Computed values

With r2SCAN meta-GGA, we obtain for the Sc-Mg-Au compound ScMgAu2 in Fm-3m a Sc 3d contribution to N(E_F) in states per eV per Sc atom of 0.94 and an Au 5d contribution to N(E_F) in states per eV per Au atom of 0.075.
Calculations on potassium silver antimonide (KAg2Sb2) in C2/m with r2SCAN+rVV10 yield an Ag 4d contribution to N(E_F) in states per eV per Ag atom of 0.079, a Sb 5s contribution to N(E_F) in states per eV per Sb atom of 0.019 and a Sb 5p contribution to N(E_F) in states per eV per Sb atom of 0.54.
Calculations on the Zr-Nb-Fe compound ZrNb3Fe8 in R3m with r2SCAN meta-GGA yield a Zr 4d contribution to N(E_F) in states per eV per Zr atom of 0.62, a Nb 4d contribution to N(E_F) in states per eV per Nb atom of 1.33 and a Fe 3d contribution to N(E_F) in states per eV per Fe atom of 0.55.
With r2SCAN meta-GGA, we obtain for barium cobalt aluminum silicide (BaCoAl4Si2) in P4/mmm a Ba 5d contribution to N(E_F) in states per eV per Ba atom of 0.18, a Co 3d contribution to N(E_F) in states per eV per Co atom of 0.34, an Al 3p contribution to N(E_F) in states per eV per Al atom of 0.26 and a Si 3p contribution to N(E_F) in states per eV per Si atom of 0.22.
Calculations on the Cu-Au compound CuAu2 in C2/m with r2SCAN meta-GGA yield a Cu 3d contribution to N(E_F) in states per eV per Cu atom of 0.096 and an Au 5d contribution to N(E_F) in states per eV per Au atom of 0.081.
Calculations on Sc3Ag2Al in P4/mmm with r2SCAN meta-GGA yield a Sc 3d contribution to N(E_F) in states per eV per Sc atom of 0.73, an Ag 4d contribution to N(E_F) in states per eV per Ag atom of 0.056 and an Al 3p contribution to N(E_F) in states per eV per Al atom of 0.18.
With r2SCAN meta-GGA, we obtain for the Ta-Mo-Mn compound Ta4MoMn in P4/mmm a Ta 5d contribution to N(E_F) in states per eV per Ta atom of 0.43, a Mo 4d contribution to N(E_F) in states per eV per Mo atom of 0.60 and a Mn 3d contribution to N(E_F) in states per eV per Mn atom of 0.40.
Calculations on NiRhPd in Cm with r2SCAN meta-GGA yield a Ni 3d contribution to N(E_F) in states per eV per Ni atom of 1.16, a Rh 4d contribution to N(E_F) in states per eV per Rh atom of 1.10 and a Pd 4d contribution to N(E_F) in states per eV per Pd atom of 0.63.
With r2SCAN+rVV10, we obtain for barium platinum bismuth antimonide (BaPtBiSb) in Cmcm a Ba 5d contribution to N(E_F) in states per eV per Ba atom of 0.19, a Pt 5d contribution to N(E_F) in states per eV per Pt atom of 0.22, a Bi 6s contribution to N(E_F) in states per eV per Bi atom of 0.033, a Bi 6p contribution to N(E_F) in states per eV per Bi atom of 0.30, a Sb 5s contribution to N(E_F) in states per eV per Sb atom of 0.033 and a Sb 5p contribution to N(E_F) in states per eV per Sb atom of 0.31.
With r2SCAN meta-GGA, we obtain for Pd9Cu2Zn in P4/mmm a Pd 4d contribution to N(E_F) in states per eV per Pd atom of 1.16, a Cu 3d contribution to N(E_F) in states per eV per Cu atom of 0.16 and a Zn 3d contribution to N(E_F) in states per eV per Zn atom of 0.010.
Calculations on the Ba-Ni-Au compound Ba4NiAu in C2/c with r2SCAN meta-GGA yield a Ba 5d contribution to N(E_F) in states per eV per Ba atom of 0.95, a Ni 3d contribution to N(E_F) in states per eV per Ni atom of 0.15 and an Au 5d contribution to N(E_F) in states per eV per Au atom of 0.030.
With r2SCAN meta-GGA, we obtain for the Ti-Ta-Bi compound Ti2TaBi in P4/mmm a Ti 3d contribution to N(E_F) in states per eV per Ti atom of 1.03, a Ta 5d contribution to N(E_F) in states per eV per Ta atom of 0.50, a Bi 6s contribution to N(E_F) in states per eV per Bi atom of 0.035 and a Bi 6p contribution to N(E_F) in states per eV per Bi atom of 0.11.
With r2SCAN meta-GGA, we obtain for Nb3AuC2 in P63/mmc a Nb 4d contribution to N(E_F) in states per eV per Nb atom of 0.59, an Au 5d contribution to N(E_F) in states per eV per Au atom of 0.21 and a C 2p contribution to N(E_F) in states per eV per C atom of 0.093.
Calculations on quaternary Heusler GaCoFeCr in F-43m with r2SCAN meta-GGA yield a Cr 3d contribution to N(E_F) in states per eV per Cr atom of 0.62, a Fe 3d contribution to N(E_F) in states per eV per Fe atom of 0.44, a Co 3d contribution to N(E_F) in states per eV per Co atom of 0.088, a Ga 4s contribution to N(E_F) in states per eV per Ga atom of 0.047 and a Ga 4p contribution to N(E_F) in states per eV per Ga atom of 0.073.
With r2SCAN meta-GGA, we obtain for La3Ag2Zn2Si4 in Immm a La 5d contribution to N(E_F) in states per eV per La atom of 0.86, a La 4f contribution to N(E_F) in states per eV per La atom of 0.066, an Ag 4d contribution to N(E_F) in states per eV per Ag atom of 0.073, a Zn 3d contribution to N(E_F) in states per eV per Zn atom of 0.014 and a Si 3p contribution to N(E_F) in states per eV per Si atom of 0.23.
With r2SCAN meta-GGA, we obtain for Y5MgAg4 in P4/mmm an Y 4d contribution to N(E_F) in states per eV per Y atom of 0.96 and an Ag 4d contribution to N(E_F) in states per eV per Ag atom of 0.060.